Computed values

## Al$_3$GaO$_6$ (space group R$\bar{3}$, rhombohedral)
r²SCAN results
mean Bader effective charge Q$_B$ of Ga: 2.01 e
mean Bader effective charge Q$_B$ of Al: 2.59 e
mean Bader effective charge Q$_B$ of O: -1.63 e

## SnCdAg$_2$Te$_3$S (space group Cm, monoclinic)
r2SCAN+rVV10 with independent particles and HSE06's gap, at long wavelengths results
static birefringence Δn (IPA): 0.162
zero-frequency IPA refractive index n(0): 3.08

## orthorhombic strontium tin oxide (space group Pnma, orthorhombic), antisite tin on the strontium sublattice (SnSr), defect formation energy minimized over growth conditions
r2SCAN with HSE06 band edges results
remark: further charges may be stable
E$_{form}$ at the VBM (q = +2): -3.58 eV
E$_{form}$ at the VBM (q = +1): -0.90 eV
E$_{form}$ at the VBM (q = 0): 1.26 eV

## C$_{10}$H$_{16}$CoO$_{10}$ (space group P$\bar{1}$, triclinic)
r2SCAN+U+rVV10 results
Curie–Weiss temperature: -1.9 K

## Os$_2$Ca$_2$Ge$_2$C (space group C2/m, monoclinic)
r²SCAN results
optical absorption per unit volume of a small spherical particle in water between 400 and 700 nm: 13 μm²/μm³
optical absorption per unit volume of a small spherical particle in water between 700 and 1350 nm: 7.3 μm²/μm³

## rhodium/beryllium telluride (110) Schottky junction
r2SCAN with HSE06 band edges results
remark: this method failed a lab check: a barrier's change between two contacts on one III–V crystal; this method failed a lab check: a barrier's change between two nitrides or other such compounds on Si or Ge
n-type Schottky barrier: 1.99 eV
p-type Schottky barrier: 0.42 eV

## Y$_3$Ge$_4$(001)/rhombohedral molybdenum disulfide (0001) interface
r2SCAN+rVV10 results
remark: this method failed a lab check: work of separation
ideal work of separation: 0.859 J/m2

## Be$_2$Li$_3$NaS$_4$ (space group Cm, monoclinic), 4 GPa
r²SCAN results
theoretical minimum vertical band gap: 4.708 eV

## L12 Pt3In (space group Pm-3m), (100) surface, ending in 2 Pt over PtIn
r²SCAN results
electron work function: 5.45 eV

## zinc-blende ZnS (space group F-43m), Li on Zn's site
r2SCAN with HSE06 band edges results
remark: further charges may be stable
(-/0) level relative to the valence band maximum: 0.26 eV
(-/0) level's depth below the conduction band minimum: 3.11 eV
measured: ZnS (phase not stated): defect level above the valence band 150 meV (for Li, acceptor)

## scheelite hafnium germanate, (101) surface, O-terminated, with Ge beneath
r²SCAN results
energy of filled surface states above the top of the valence band: 0.90 eV
energy of the lowest unoccupied surface state below the CBM: 0.11 eV
azimuthally averaged tensile surface stress: -0.9 N/m

## AuZn2Ga8 (space group C2/m)
r²SCAN results
width of the energy range where the principal components of Re ε differ in sign: 0.00 eV
avg. Im ε$_{inter}$ for λ from 800 to 2500 nm: 73

## Cr$_2$FeNaO$_8$ (space group C2/m, monoclinic)
r2SCAN+U results
heat of formation: -1.77 eV atom⁻¹

## Cu$_3$TmI$_6$ (space group P$\bar{3}$1m, trigonal), hydrogen interstitial ($\mathrm{H_{i}}$)
r2SCAN+rVV10, against HSE06's band edges results
H⁺ interstitial formation energy at the top of the valence band (chemical potential from H$_2$ gas): 1.10 eV

## MgCdSe2 (space group R3m), Se on Cd's site, in the growth that favours it most
r2SCAN+rVV10 with HSE06 band edges results
remark: further charges may be stable
E$_{form}$ at the VBM (q = +2): 0.82 eV
E$_{form}$ at the VBM (q = +1): 1.08 eV
E$_{form}$ at the VBM (q = 0): 1.70 eV
E$_{form}$ at the VBM (q = -1): 3.56 eV
E$_{form}$ at the VBM (q = -2): 5.23 eV

## CoIr$_3$ (space group I4/mmm, tetragonal), -2% axial strain in the [001] direction
HSE12s results
net magnetic moment μ: 0.73 μB/atom